First-principles data

compound & space group & functional & result \\
\hline
Zn₂Y₂Ca & P4/mbm & PBEsol & unit cell volume 249.6 Å³; number of formula units Z 2 \\
Sn₂Hg₃Se₅ & I4/mmm & PBEsol & unit-cell volume (Z = 2) 481.6 Å³; volume per atom 24.08 Å³ \\